Computed values

According to r2SCAN, Ba8Ca3 (space group C2/m) has a shear modulus of 5.8 GPa, an E-modulus of 14.4 GPa, a Poisson coefficient of 0.25, a ρ_calc of 3.10 g cm⁻³, a bulk modulus B of 9.4 GPa and a universal anisotropy index A^U of 2.9.